Calculated properties

Q: What does PBEsol+DMFT give for LaTiPt2Zn in I-4m2?
A: The γ is 16.840 mJ/(mol K²).

Task: estimate the r2SCAN meta-GGA result for LaZrCo in P4/nmm.
Answer: hull distance 88 meV per atom, cohesive energy (E_coh) 4.91 eV atom⁻¹, DOS(EF) 0.91 per eV per atom, bare linear specific-heat coefficient γb 6.42 mJ/(mol K²) and mass per unit volume 7.20 g/cm^3

Task: estimate the PBEsol+DMFT result for Nb4ZnAlC2 in P-6m2.
Answer: γ 9.664 mJ/(mol K²)

Q: What does r2SCAN meta-GGA give for Hf2RhPt5 in Pbam?
A: The hull distance is 0.0 meV per atom, the cohesive energy (E_coh) is 6.94 eV atom⁻¹, the DOS(EF) is 0.44 per eV per atom, the bare linear specific-heat coefficient γb is 8.32 mJ/(mol K²), the mass per unit volume is 18.79 g/cm^3 and the heat of formation with spin-orbit effects included is -1.101 eV atom⁻¹.

Experimentally, Nb3Sb (Pm-3n) has a Sommerfeld coefficient of 4.4 mJ/(mol K²) (A15, heat capacity) and a density of 9.126 g/cm³ (β-W).
Task: estimate the r2SCAN meta-GGA result for Nb3Sb in Pm-3n.
Answer: hull distance 0.0 meV per atom, cohesive energy (E_coh) 5.82 eV atom⁻¹, DOS(EF) 0.33 per eV per atom, bare linear specific-heat coefficient γb 3.12 mJ/(mol K²), mass per unit volume 9.03 g/cm^3 and heat of formation with spin-orbit effects included -0.363 eV atom⁻¹

Task: estimate the PBEsol+DMFT result for Ti6Ga2O(111) surface in Fm-3m (4.6 Å thick layer).
Answer: γ 53.073 mJ/(mol K²)

Q: What does r2SCAN meta-GGA give for Fe2CoSn3 in Cmmm?
A: The hull distance is 167 meV per atom, the cohesive energy (E_coh) is 3.89 eV atom⁻¹, the DOS(EF) is 0.56 per eV per atom, the bare linear specific-heat coefficient γb is 7.86 mJ/(mol K²), the mass per unit volume is 7.99 g/cm^3 and the heat of formation with spin-orbit effects included is 0.086 eV atom⁻¹.

Q: What does r2SCAN meta-GGA give for LaScS2 in R3m?
A: The hull distance is 88 meV per atom, the cohesive energy (E_coh) is 5.66 eV atom⁻¹, the DOS(EF) is 0.28 per eV per atom, the bare linear specific-heat coefficient γb is 2.64 mJ/(mol K²) and the mass per unit volume is 4.75 g/cm^3.